First-principles data

Q: What does r2SCAN shifted to the HSE06 gap give for Na3Tl(PO4)2 (C2/m)?
A: The absorption threshold for vertical transitions at α = 1 μm⁻¹ is 4.43 eV, the calculated onset energy in excess of the band gap Eg is 0.82 eV, the absorption threshold for vertical transitions at α = 10 μm⁻¹ is 4.75 eV, the absorption coefficient at 589 nm from direct transitions is 0.00 per μm and the η_max of an ideal 0.5 μm thick solar cell (direct transitions only) is 0.0 %.